First-principles data

- Ta<sub>3</sub>Ru<sub>2</sub> (Cmmm): r2SCAN total magnetic moment 0.00 μB per formula unit
- Ni<sub>9</sub>O<sub>14</sub> (P-1): r2SCAN+U total magnetic moment 0.00 μB per formula unit
- MgNb<sub>8</sub>Ge<sub>4</sub>C<sub>6</sub> (P2/m): r2SCAN total magnetic moment 0.00 μB per formula unit
- luzonite-type In<sub>3</sub>GaAs<sub>4</sub> (P-43m): r2SCAN+rVV10 total magnetic moment 0.00 μB per formula unit
- LiYVO<sub>4</sub> (Pmc2<sub>1</sub>): r2SCAN+U total magnetic moment 0.00 μB per formula unit
- infinite-layer CaFeO<sub>2</sub> (P4/mmm): r2SCAN total magnetic moment 0.00 μB per formula unit
- BaCo2Si2 (I4/mmm): r2SCAN total magnetic moment 0.00 μB per formula unit
- FeCoB (Fmmm): PBEsol total magnetic moment 2.86 μB per formula unit
- Fe<sub>2</sub>CoRh (F-43m): PBE total magnetic moment 8.42 μB per formula unit
- Eu3Rh4Pb13 (Pm-3n): r2SCAN total magnetic moment 6.91 μB per formula unit
- Hf<sub>2</sub>ZrN (Cmmm): r2SCAN total magnetic moment 0.00 μB per formula unit
- EuBO3 (P21): r2SCAN total magnetic moment 6.0 μB per formula unit
- Ti<sub>3</sub>O<sub>4</sub>F (C2/m): r2SCAN total magnetic moment 0.00 μB per formula unit
- AlB2-type uranium diboride: LAK total magnetic moment 1.5 μB per formula unit
- NaBaNbS<sub>4</sub> (I-4): r2SCANh total magnetic moment 0.00 μB per formula unit
- LiFePO4 (I-4): RPBE (remark: another spin order may be lower) total magnetic moment 4.00 μB per formula unit
- Zn<sub>3</sub>SiO<sub>5</sub> (C2): r2SCAN total magnetic moment 0.00 μB per formula unit
- CsReF<sub>6</sub> (R-3): PBEsol+SOC total magnetic moment 1.85 μB per formula unit
- LiSr<sub>2</sub>RuO<sub>6</sub> (I4/m): r2SCAN+rVV10 total magnetic moment 1.00 μB per formula unit
- CoNi<sub>3</sub>S<sub>4</sub> (P-43m): SOGGA total magnetic moment 1.35 μB per formula unit
- Ta<sub>12</sub>Mn<sub>12</sub>C<sub>5</sub> (Imm2): r2SCAN (remark: the magnetic order is undecided) total magnetic moment 11.09 μB per formula unit
- TbNiGe (Pnma): r2SCAN (remark: 4f moments left out) total magnetic moment 0.00 μB per formula unit
- B<sub>3</sub>AsSe<sub>6</sub> (Pa-3): r2SCAN total magnetic moment 0.00 μB per formula unit
- L11 NiCu: PBE (remark: doubtful) total magnetic moment 0.16 μB per formula unit
- NaNi(SO<sub>4</sub>)<sub>2</sub> (C2/m): r2SCAN+U total magnetic moment 1.00 μB per formula unit
- NbNiPt (I4mm): r2SCAN total magnetic moment 0.00 μB per formula unit
- Rb2UGeTe4 (P2/m): r2SCAN+rVV10 total magnetic moment 0.00 μB per formula unit
- CePt<sub>2</sub>Sn<sub>2</sub> (P4/nmm): PBE total magnetic moment 0.00 μB per formula unit
- MnNi<sub>2</sub>Zn<sub>2</sub> (R-3m): r2SCAN total magnetic moment 0.00 μB per formula unit
- Cs2RuF2Br4 (I4/mmm): r2SCAN0 (remark: another spin order may be lower) total magnetic moment 2.00 μB per formula unit
- Sr3B2N4 (Pm-3m): r2SCAN total magnetic moment 0.00 μB per formula unit
- strontium carbonate (Ama2): r2SCAN total magnetic moment 0.00 μB per formula unit